Simulation summary

| compound | space group | system | theory | remark | E_form [eV per atom] | experimental value |
|---|---|---|---|---|---|---|
| perovskite CsCaH3 | Pm-3m | - | r2SCAN+rVV10 | - | -0.5 | - |
| Ti8CN4 | P-4m2, #115 | - | r²SCAN | - | -1.4 | - |
| iron oxychloride | Pmm2, #25 | - | r2SCAN+U | - | -1.2 | FeOCl (Pmmn): formation enthalpy -99.1 kcal/mol (298 K) |
| Pa3Fe2 | R-3, #148 | - | r²SCAN | - | 0.1 | - |
| lithium peroxide | P-62m, #189 | - | r²SCAN | - | -1.5 | Li2O2 (P63/mmc): formation enthalpy -636 kJ/mol, or -1.65 eV/atom (298 K) |
| LuRu2Si2 | I4/mmm, #139 | - | PET-OMAD-S (machine-learned potential) | - | -0.9 | - |
| Hg2InSe3I | P1, #1 | - | r2SCAN+rVV10 | - | -0.4 | - |
| Lu2IrPt | Fm-3m, #225 | - | GGA-PBE | - | -1.0 | - |
| AuAlSe2 | R-3m | - | r2SCAN+rVV10 | - | -0.6 | - |
| RbKBe2As2 | P-3m1, #164 | - | r2SCAN+rVV10 | - | -0.5 | - |
| SnTiReTe6 | Cm, #8 | - | r²SCAN | doubtful: it includes the strain energy of another functional's geometry | -0.3 | - |
| RbCuCl3 | C2/c | - | r²SCAN | - | -1.4 | - |
| ScTiN | Imma, #74 | - | r²SCAN | - | -1.4 | - |
| KLiSn2 | C2/c, #15 | nonmagnetic calculation | r²SCAN | - | -0.3 | - |
| HgIBr | P212121 | - | r²SCAN | - | -0.5 | - |
| NO2Cl | Cmcm | - | optB86b-vdW | - | -0.3 | - |
| HfZr3O8 | I-42m, #121 | - | r²SCAN | - | -3.7 | - |
| TiHfC2 | P4/mmm, #123 | - | LDA | - | -1.0 | - |
| TaInN2 | P3m1, #156 | - | LDA | doubtful: it includes the strain energy of another functional's geometry | -0.6 | - |
| Li3Pd | Fm-3m, #225 | - | r²SCAN | - | -0.3 | - |
| Lu2BeTiO6 | Pc, #7 | - | r2SCANh | - | -3.4 | - |
| TlCd(NO2)3 | Cm, #8 | - | r²SCAN | - | -0.5 | - |
| WMoGe4 | P4/mmm | - | WC | - | -0.1 | - |
| LiVSi2O6 | P21/c, #14 | - | r2SCAN+U | - | -2.9 | - |
| Zr3AlN | Cmcm, #63 | - | r²SCAN | - | -1.1 | - |
| Ba2O | Ibam, #72 | - | HSE | - | -1.8 | - |
| Sc3PbSe4 | Pm-3m | - | vdW-DF-cx | doubtful: it includes the strain energy of another functional's geometry | -1.3 | - |
| MgAgP | F-43m, #216 | - | LDA | - | -0.2 | - |
| lithium thiophosphate | I-42m, #121 | - | PET-OMAD-S (machine-learned potential) | - | -1.0 | - |
| InCrTeO6 | P42nm, #102 | - | r²SCAN | - | -1.7 | - |
| IrPtSi | Pnma, #62 | - | r²SCAN | - | -0.7 | - |
| La2Co3O2Se4 | P-4m2, #115 | - | r²SCAN | - | -1.7 | - |